First-principles data

AgGaGe2O6 in C2/c by r²SCAN -> cell volume V (40 atoms) 470.4 Å³, volume per atom 11.76 Å³
Cr<sub>5</sub>Ge<sub>3</sub> in I4/mcm by optB86b-vdW -> cell volume V 402.9 Å³, number of formula units Z 4
NiCoO2 in R-3m by SevenNet-0 (machine-learned potential) -> cell volume V (hexagonal axes, Z = 3) 119.5 Å³, volume per atom 9.960 Å³
zirconium chloride in P2/c by r²SCAN+rVV10 -> cell volume V 271.9 Å³, number of atoms in the cell 10
TaSbSe5 in I4mm by PBE -> cell volume V 666.0 Å³, number of formula units Z 2
La6Li6BiSb7 in R3 by MACE-MPA-0 (machine-learned potential) -> cell volume V (hexagonal axes, 60 atoms) 1557 Å³
Sr2Ir in Fm-3m by PBEsol -> cell volume V 361.7 Å³, number of formula units Z 4
BiRuO3 in R3c by SevenNet-0 (machine-learned potential) (remark: doubtful: it relaxed to a cell whose proportions differ from the given one's by over 8%) -> cell volume V (hexagonal axes, Z = 6) 392.5 Å³, volume per atom 13.08 Å³
Os<sub>2</sub>SiTi in Fm-3m by HSE06 -> cell volume V (16 atoms) 214.3 Å³
AgCaFeLaO<sub>6</sub> in Pc by r²SCAN+U -> cell volume V 256.0 Å³, number of atoms in the cell 20
titanium(III) nitride by PBE -> cell volume V (Z = 4) 76.62 Å³
tetradecafluoropentacene in C2/m by PET-MAD-S 1.6+D3(BJ) (machine-learned potential) -> cell volume V (72 atoms) 888.6 Å³, volume per atom 12.34 Å³